Calculated properties

When calcite (calcium carbonate) is calculated with LDA, the hole effective mass (harmonic mean over directions) is 2.492 m_0. We ran PBEsol on BN (space group F-43m) (+3% biaxial strain in the (110) plane) and found that its hole effective mass (harmonic mean over directions) is 0.544 m_0, its total energy per atom referenced to zero strain is 31.46 meV/atom and its mean in-plane stress (negative in compression) is 27.38 GPa. We ran PBEsol on LiRbO (space group P4/nmm) (remark: doubtful) and found that its hole effective mass (harmonic mean over directions) is 1.184 m_0, its longitudinal acoustic velocity (polycrystalline average) is 2.793 km s⁻¹, its polycrystalline transverse sound velocity is 1.826 km s⁻¹ and its θ_D from elastic constants is 235.4 K. When cubic potassium hexafluorosilicate (space group Fm-3m) is calculated with PBE (remark: doubtful), the hole effective mass (harmonic mean over directions) is 6.278 m_0. We ran PBE+D3(BJ) on zinc-blende boron phosphide (space group F-43m) and found that its hole effective mass (harmonic mean over directions) is 0.286 m_0. We ran PBE on SnSi2O6 (space group C2) (same cell size and shape as Si2GeO6) (remark: doubtful) and found that its hole effective mass (harmonic mean over directions) is 2.778 m_0. We ran PBEsol on KZnSb (space group P-6m2) and found that its hole effective mass (harmonic mean over directions) is 0.120 m_0. We ran LDA on antifluorite lithium selenide ((001) plane strained biaxially by +0.5%) and found that its hole effective mass (harmonic mean over directions) is 0.543 m_0, its total energy per atom referenced to zero strain is 0.148 meV/atom and its mean in-plane stress (negative in compression) is 0.406 GPa. We ran PBE on SnMg6O7 (space group R-3m) and found that its hole effective mass (harmonic mean over directions) is 1.376 m_0. When LaAlO3 (space group Imma) is calculated with PBE, the hole effective mass (harmonic mean over directions) is 1.536 m_0. We ran r2SCAN on ZnBeS2 (space group P-4m2) (ε_[100] = -0.5%, uniaxial) and found that its hole effective mass (harmonic mean over directions) is 0.460 m_0, its total energy per atom referenced to zero strain is 0.183 meV/atom and its σ_uniaxial (tensile > 0) is -0.648 GPa. We ran revTPSS on ordered NbFeSb0.5As0.5 (space group P-4m2) and found that its hole effective mass (harmonic mean over directions) is 0.989 m_0 and its alloy formation enthalpy from the F-43m parent compounds NbFeSb and NbFeAs is 32.80 meV/atom.